Compound & Symmetry & System & Theory & Result \\
\hline
tetragonal Hf$_2$Rh$_9$Sn & P4/mmm & - & r2SCAN & color coordinate L* 80; a* value 10; colour coordinate b* 2; CIE 1976 a,b chroma 10 \\
orthorhombic CaMn$_2$GeN$_4$ & Cmcm & - & r2SCAN & total magnetic moment per atom 0.00 μB/atom \\
Y3ScIr4 & P4/mmm & - & r2SCAN & mean atomic volume 19.1 Å³/atom \\
hexagonal RbLa$_2$Te$_3$ & P6$_3$/mmc & - & r²SCAN+rVV10 & formation enthalpy -1.76 eV/atom \\
cubic PtIn$_6$Si$_2$O$_9$ & Fm$\bar{3}$m & - & r2SCAN & formation enthalpy -2.02 eV/atom \\
rhombohedral K$_2$GaSbBr$_6$ & R3 & - & r²SCAN+rVV10 & E$_{hull}$ 146 meV/atom; E$_{coh}$ 2.81 eV/atom; theoretical density 3.59 g/cm^3; formation energy with SOC -1.151 eV/atom \\
cristobalite-like GeSe$_2$ & I$\bar{4}$2d & O atom occupying a Se lattice site (O$_{\mathrm{Se}}$) & HSE06 & (2-/0) charge transition level above the VBM 2.37 eV; (2-/0) charge transition level below the CBM 0.10 eV \\
monoclinic YSc$_2$InN$_4$ & Cm & - & PBEsol & static dielectric constant ε$_0$ 52.5 \\